Computed values

formula & space group & theory & remark & result & expt. \\
\hline
melt-quenched amorphous Al-Nb-Hf-O (cation ratio Al:Nb:Hf = 66:27:7) & - & r²SCAN+rVV10 & a learned potential made the glass & density 4.39 g/cm³ & - \\
ThNiPb & F-43m & DFT-r2SCAN & - & density 11.37 g/cm³; energy above competing phases -102 meV/atom; cohesive energy 5.04 eV/atom & - \\
Sc6OsTe2 & P-62m & DFT-r2SCAN & - & density 5.94 g/cm³ & - \\
ordered K0.75Li0.25Si & Pnma & DFT-r2SCAN & - & density 1.65 g/cm³; energy above competing phases 17 meV/atom; cohesive energy 3.01 eV/atom & - \\
melt-quenched amorphous Si-Al-Ba-O (cation ratio Si:Al:Ba = 49:26:25) & - & r²SCAN+rVV10 & a learned potential made the glass & density 3.45 g/cm³ & - \\
Fe5O8 & P4332 & DFT-r2SCAN & - & density 4.79 g/cm³; energy above competing phases 35 meV/atom; cohesive energy 5.13 eV/atom; states at Fermi level 0.27 per eV per atom & - \\
PdNiSn & P4/nmm & DFT-r2SCAN & - & density 9.884 g/cm³; mean distance to the nearest neighbour 2.580 Å; lattice constant a 3.821 Å; lattice constant c 6.532 Å; mean distance from the Sn site to its 9 nearest neighbours 2.648 Å & - \\
Ta3Sb & Pm-3n & DFT-r2SCAN & - & density 15.08 g/cm³; energy above competing phases -7 meV/atom; cohesive energy 6.77 eV/atom; states at Fermi level 0.30 per eV per atom & - \\
Zr30CoIn4CBi18 & P31m & DFT-r2SCAN & - & density 9.54 g/cm³; cohesive energy 4.81 eV/atom; states at Fermi level 0.362 per eV per atom & - \\
La3Ni13B2 & P6/mmm & DFT-r2SCAN & - & density 8.36 g/cm³; energy above competing phases 5 meV/atom; cohesive energy 5.03 eV/atom; states at Fermi level 0.47 per eV per atom & - \\
Ti3SnO8 & Immm & DFT-r2SCAN & - & density 4.984 g/cm³; mean distance to the nearest neighbour 1.962 Å; lattice constant a 6.032 Å; lattice constant b 6.564 Å; lattice constant c 6.568 Å; mean distance from Ti to its 6 nearest neighbours 1.967 Å & - \\
Mg4W3TeO16 & P2 & DFT-r2SCAN & - & density 6.52 g/cm³; energy above competing phases -2 meV/atom; cohesive energy 5.71 eV/atom & - \\
melt-quenched amorphous Si30.1Al11.1O22.3N36.4 & - & r²SCAN+rVV10 & a learned potential made the glass & density 2.89 g/cm³ & - \\
melt-quenched amorphous tin-germanium-tellurium-sulfur (10 at.% Sn, 50 at.% Ge, 23 at.% Te and 17 at.% S) & - & r²SCAN+rVV10 & a learned potential made the glass & density 5.17 g/cm³ & - \\
PtO & Pmmm & DFT-r2SCAN & - & density 13.35 g/cm³; cohesive energy 4.67 eV/atom; states at Fermi level 0.421 per eV per atom & PtO (P42/mmc): density = 14.1 g/cm³ \\
NiCu2GeP4 & P1 & r²SCAN+rVV10 & - & density 5.12 g/cm³; energy above competing phases 49 meV/atom; cohesive energy 4.13 eV/atom; states at Fermi level 0.22 per eV per atom & - \\